Calculated properties

compound & symmetry & method & result \\
\hline
TiNi2Al & Fm-3m & DFT-HSE06 & cell volume 199.5 Å³; number of formula units Z 4 \\
cubic Gd4 Ge6 Ir6 Rh1 & Im-3m & PBE+U & volume of the conventional unit cell (34 atoms) 609.3 Å³; volume per atom 17.92 Å³ \\
Pd2CuAl & P4/mmm & DFT-r2SCAN & unit-cell volume 54.32 Å³; number of formula units Z 1 \\
HfNb3S6 & R-3 & DFT-r2SCAN & volume of the unit cell (hexagonal axes, 60 atoms) 1283 Å³; volume per atom 21.38 Å³ \\